First-principles data

formula; space group; case; functional; remark; result
AgCu2SnTe4; I-42m; -; r²SCAN+rVV10; -; "Ag 4d partial density of states at the Fermi level per eV per Ag atom 0.19; Cu 3d partial density of states at the Fermi level per eV per Cu atom 0.37; Sn 5s partial density of states at the Fermi level per eV per Sn atom 0.014; Sn 5p partial density of states at the Fermi level per eV per Sn atom 0.080; Te 5s partial density of states at the Fermi level per eV per Te atom 0.010; Te 5p partial density of states at the Fermi level per eV per Te atom 0.60"
La2Si2ON4; P21, monoclinic; -; PBEsol; -; "shear elastic modulus 69 GPa; elastic modulus 179 GPa"
intermetallic FeCu4Zn5; P4/mmm, tetragonal; -; r2SCAN; -; "plasma frequency 7.39 eV; √⟨v_F²⟩ 9.35 ×10⁵ m/s; electrical resistivity times electron MFP 9.30 ×10⁻¹⁶ Ω m²; smallest intraband plasma frequency 7.39 eV; maximum plasma energy ħω_p 7.40 eV; resistivity × MFP along the best axis 8.87 ×10⁻¹⁶ Ω m²"
intermetallic NiAu2AgIn; P3m1, trigonal; -; TM; -; D(E) averaged from about 0.2 eV below to about 0.2 eV above E_F 0.495 states/eV per atom
La3VO6; Cmc21; (100) surface, ending in half a plane of O over La, half a plane of O and LaVO2; r²SCAN+U; -; local magnetic moment of the topmost V atoms 1.45 μ_B
In2Te2Se; Cc, monoclinic; Co atom occupying an In lattice site, site 4a at 0.05 0.26 0.51; r²SCAN+rVV10 with HSE06 band edges; -; PL FWHM (300 K, electron capture, initial charge 0) 0.23 eV
copper niobium oxide Cu3NbO4; I-42m, tetragonal; -; r2SCAN; has imaginary modes; minimum phonon frequency (negative if imaginary) -78 1/cm
fingerite (Cu11V6O26); -; at 300 K; r2SCAN; -; "frequency at 50% cumulative lattice thermal conductivity 44 1/cm; frequency at 90% cumulative lattice thermal conductivity 177 1/cm"